With r2SCAN+U, we obtain for Mn(SeO<sub>3</sub>)<sub>2</sub> (manganese(IV) selenite) [P2<sub>1</sub>/c, monoclinic] a calculated lowest direct bandgap of 2.09 eV and a calculated E<sub>g</sub> (with SOC) of 2.01 eV.

Calculations on SrCaMgP2 [P3m1] with HSE06 yield a calculated lowest direct bandgap of 2.53 eV and a calculated E<sub>g</sub> (with SOC) of 2.29 eV.